Calculated properties

When EuAt₂·2H₂O (space group C2/c) is calculated with r2SCAN, the net spin moment is 0.78 μB per atom. When CeAu₆Si₂ (space group P4/mmm) is calculated with PBEsol, the net spin moment is 0.08 μB per atom. When WVS₃Se (space group P3m1) (biaxially strained by +0.5% in the (0001) plane) is calculated with rVV10, the net spin moment is 0.14 μB per atom. We ran r2SCAN on V₃FeCoPd₂Zn (space group P4mm) (remark: the magnetic order is undecided) and found that its net spin moment is 0.00 μB per atom. When Sr₃SnOSe₄ (space group Cmc2₁) is calculated with r2SCAN, the net spin moment is 0.00 μB per atom. We ran r2SCAN on Fe₂Ga₂Ge (space group P3̄m1) (remark: not the ground state) and found that its net spin moment is 0.87 μB per atom. We ran r2SCAN on NaCe5S8 (space group I-4) and found that its net spin moment is 0.21 μB per atom. When ordered Hf₀.₅Zr₀.₅Fe₂ (space group F4̄3m) (lattice fixed to that of HfFe₄Pd) is calculated with LDA, the net spin moment is 0.42 μB per atom. When Sr₂Ir₃Zn₂ (space group C2/m) is calculated with r2SCAN, the net spin moment is 0.00 μB per atom. We ran r2SCAN on Ba₄YIr₃O₁₂ (space group C2/m) and found that its net spin moment is 0.00 μB per atom. We ran r2SCAN on Zr₂ZnAl₃ (space group Cmmm) and found that its net spin moment is 0.00 μB per atom. We ran r2SCAN on K₃Cu₂RhCl₉ (space group P3̄m1) and found that its net spin moment is 0.07 μB per atom. When Cs₂BaNpSe₄ (space group P2/m) is calculated with r²SCAN+rVV10, the net spin moment is 0.38 μB per atom. We ran r2SCAN on perovskite CaTcO₃ and found that its net spin moment is 0.00 μB per atom. We ran r2SCAN on Co9S8 (space group Fm-3m) and found that its net spin moment is 0.00 μB per atom. We ran LDA on YMnSiN(100) (space group P4/nmm) (d_slab = 7.2 Å) and found that its net spin moment is 0.45 μB per atom.